r²SCAN gives Rb2Pd3S4 in Fddd an average self-force constant of Rb of 20 N/m, an average self-force constant of Pd of 187 N/m and an average self-force constant of S of 130 N/m. r²SCAN predicts that alpha-B in R-3m has an average self-force constant of B of 356 N/m. r2SCAN+rVV10 gives Ba2Bi3 in Immm an average self-force constant of Ba of 51 N/m and an average self-force constant of Bi of 48 N/m. r2SCAN+U predicts that SrNi2TeO6 in R3 has an average self-force constant of Sr of 153 N/m, an average self-force constant of Ni of 160 N/m, an average self-force constant of Te of 715 N/m and an average self-force constant of O of 211 N/m. r2SCAN+rVV10 predicts that MgHg2Te3 in Cmc2_1 has an average self-force constant of Mg of 79 N/m, an average self-force constant of Hg of 62 N/m and an average self-force constant of Te of 100 N/m. r²SCAN gives AgTeF6 in Fm-3m an average self-force constant of Ag of 100 N/m, an average self-force constant of Te of 513 N/m and an average self-force constant of F of 70 N/m. r2SCAN+rVV10 predicts that C5H9N2NaO6 in P-1 has an average self-force constant of Na of 59 N/m, an average self-force constant of C of 797 N/m, an average self-force constant of O of 473 N/m, an average self-force constant of N of 741 N/m and an average self-force constant of H of 256 N/m. r²SCAN gives CaMn4Al8 in I4/mmm an average self-force constant of Ca of 90 N/m, an average self-force constant of Mn of 148 N/m and an average self-force constant of Al of 106 N/m. r2SCAN+U predicts that Cu3NiF6 in P-1 has an average self-force constant of Cu of 152 N/m, an average self-force constant of Ni of 224 N/m and an average self-force constant of F of 110 N/m. r2SCAN+rVV10 gives K4HgAs2 in R-3m an average self-force constant of K of 25 N/m, an average self-force constant of Hg of 107 N/m and an average self-force constant of As of 80 N/m. r2SCAN+U predicts that pyrochlore Mn2Sc2O7 has an average self-force constant of Mn of 478 N/m, an average self-force constant of Sc of 165 N/m and an average self-force constant of O of 238 N/m. r2SCAN+U predicts that Ca2MoF8 in C2/m has an average self-force constant of Ca of 153 N/m, an average self-force constant of Mo of 467 N/m and an average self-force constant of F of 125 N/m. r2SCAN+U gives UB4O8 in C2/c an average self-force constant of U of 275 N/m, an average self-force constant of B of 510 N/m and an average self-force constant of O of 396 N/m. r2SCAN+rVV10 gives potassium calcium bromide (KCaBr3) in Pnma an average self-force constant of K of 26 N/m, an average self-force constant of Ca of 84 N/m and an average self-force constant of Br of 45 N/m. r²SCAN gives Bi2CrO6 in Aea2 an average self-force constant of Bi of 144 N/m, an average self-force constant of Cr of 911 N/m and an average self-force constant of O of 197 N/m. r2SCAN+rVV10 predicts that K2NaInAs2 in Ibam has an average self-force constant of K of 26 N/m, an average self-force constant of Na of 43 N/m, an average self-force constant of In of 112 N/m and an average self-force constant of As of 82 N/m.